First-principles data

MgCa$_{3}$O(211) surface in #221
functional: DFT (r2SCAN)
surface energy: 0.72 J/m²

ZrSc$_{2}$La in #160
functional: DFT (r2SCAN)
interband ε2 (3 eV): 11
interband ε2 (5 eV): 4.3

AgCrTe2 in R3m
functional: r2SCAN+rVV10
bulk over shear modulus: 2.92
longitudinal sound speed: 3.59 km/s
transverse sound speed: 1.74 km/s
mean sound speed: 1.96 km/s
Debye temperature: 197 K
minimum lattice thermal conductivity: 0.45 W/(m K)

Cd2GeP4 in Pnma, at 300 K
functional: DFT (r2SCAN)
median free path (heat carriers): 98 nm
median speed (heat carriers): 2.2 km/s
median lifetime (heat carriers): 46 ps

Ac3Be2CrO8 in P-3m1
functional: hybrid DFT (HSE06)
theoretical band gap: 5.21 eV

Mg2GeO4 in Pnma, holes
functional: r2SCAN + spin-orbit coupling
Seebeck coefficient at 600 K (doping 1e+18 per cm³): 757 μV/K
Seebeck coefficient at 600 K (doping 1e+19 per cm³): 559 μV/K
Seebeck coefficient at 600 K (doping 1e+20 per cm³): 362 μV/K
Seebeck coefficient at 600 K (doping 1e+21 per cm³): 176 μV/K

α-Al$_{2}$O$_{3}$
functional: DFT (r2SCAN)
density: 3.99 g/cm³
energy above competing phases: -313 meV/atom
cohesive energy: 6.45 eV/atom
experiment: density 3.98 g/cm³ (sapphire, 293 K), cohesive energy 6.342 eV per atom (hexagonal, 0 K)

MoFe4Al3 in P4/mmm
functional: DFT (r2SCAN)
remark: metallic, and in good metals electrons carry most of the heat
bulk over shear modulus: 1.76
longitudinal sound speed: 6.08 km/s
transverse sound speed: 3.46 km/s
mean sound speed: 3.85 km/s
Debye temperature: 489 K
minimum lattice thermal conductivity: 1.3 W/(m K)

monoclinic HfO$_{2}$, Lu–Sc complex (Lu$_\text{Hf}$–Sc$_\text{Hf}$)
functional: PBE0
transition level above valence band (0/-2): 1.33 eV

Y5Ge6 in Cmmm
functional: DFT (r2SCAN)
wavelength (dip in reflectance): 500 nm
reflectance (dip in reflectance): 44 %

Cu$_{2}$SrRaO$_{4}$ in #123
functional: r2SCAN+U
density: 7.17 g/cm³
energy above competing phases: 51 meV/atom

PtCoCl$_{6}$ in #15
functional: r2SCAN+U+rVV10
mean Bader basin volume (Co): 10.4 Å³
mean Bader basin volume (Pt): 14.2 Å³
mean Bader basin volume (Cl): 26.0 Å³

ZrSrF$_{6}$ in #67, Nb incorporated on the Zr sublattice (Nb$_\text{Zr}$)
functional: r2SCAN with HSE06 band edges
transition level above valence band (0/-1): 6.99 eV

ε-W$_{2}$C, under biaxial strain of +2% in the (11-20) plane
functional: rSCAN
theoretical band gap: 0.00 eV
experiment: unstrained W2C (orthorhombic, Pbcn): band gap 0 eV (metallic, no gap)

K$_{3}$P$_{6}$N$_{11}$ in #213
functional: DFT (r2SCAN)
elastic constant (C11): 133 GPa
elastic constant (C12): 29.4 GPa
elastic constant (C44): 60.5 GPa

Co2Si in Pnma, dilute B solute on Si's site
functional: DFT (r2SCAN)
heat of solution at saturation: 1.10 eV
change of volume: -3.6 Å³ per solute atom

rhombohedral silver fulminate (AgCNO)
functional: DFT (r2SCAN)
energy above hull: 877 meV/atom
cohesive energy: 4.17 eV/atom
density: 3.76 g/cm³
experiment: density 3.796 g/cm³ (trigonal, single crystal, X-ray density, X-ray diffraction)

PdCuO$_{2}$ in #47
functional: DFT (r2SCAN)
formation energy: -0.66 eV per atom

Ta$_{2}$LaLi$_{2}$O$_{7}$ in #139
functional: DFT (r2SCAN)
density: 7.24 g/cm³
energy above competing phases: 53 meV/atom
cohesive energy: 6.62 eV/atom
states at Fermi level: 0.11 per eV per atom

GaLa$_{6}$Sb$_{2}$ in #189
functional: r2SCAN+rVV10
plasma frequency: 1.60 eV
rms Fermi velocity: 2.41 ×10⁵ m/s
resistivity times mean free path: 53.8 ×10⁻¹⁶ Ω m²
lowest plasma frequency: 1.25 eV
highest plasma frequency: 2.13 eV
resistivity times mean free path along best axis: 33.5 ×10⁻¹⁶ Ω m²

AuPd$_{3}$La$_{2}$Ge$_{4}$ in #115
functional: DFT (r2SCAN)
colour CIELAB (L*): 75
colour CIELAB (a*): -4
colour CIELAB (b*): 6
colour CIELAB (C*): 8

4H-SiC, Ga incorporated on the Si sublattice (Ga$_\text{Si}$)
functional: hybrid DFT (HSE06)
remark: shallow levels aren't counted
highest stable charge: 0 e
lowest stable charge: -1 e

ordered Sr$_{1.5}$Ca$_{1.5}$Ag$_{2}$ in #38
functional: DFT (r2SCAN)
mean Bader basin volume (Sr): 23.4 Å³
mean Bader basin volume (Ca): 24.6 Å³
mean Bader basin volume (Ag): 43.6 Å³

Ga$_{2}$AgMg$_{6}$ in #189
functional: PET-OMat-S (machine-learned potential)
volume: 20.2 Å³ per atom